Computed values

PtMgLa$_{2}$Se$_{5}$ in I4/mcm; r²SCAN+rVV10; magnetic moment 0.00 μB per formula unit
Rh$_{4}$MgAs$_{2}$ in P4$_{2}$/mnm; r2SCAN; magnetic moment 0.00 μB per formula unit
Sn$_{15}$NiTe$_{16}$ in R3m; r²SCAN+rVV10 (remark: the magnetic order is undecided); magnetic moment 0.00 μB per formula unit
NpTlRb$_{2}$Br$_{6}$ in P2$_{1}$/c; r²SCAN+rVV10; magnetic moment 4.0 μB per formula unit
PdCa$_{2}$Si in P2$_{1}$/m; r2SCAN; magnetic moment 0.00 μB per formula unit
NiPtPd in P3m1; r²SCAN+rVV10 (remark: another spin order may be lower); magnetic moment 1.69 μB per formula unit
AlCu$_{3}$Te$_{4}$ in Pmn2$_{1}$; r2SCAN; magnetic moment 0.00 μB per formula unit
UCuI$_{6}$ in C2; r²SCAN+rVV10; magnetic moment 0.00 μB per formula unit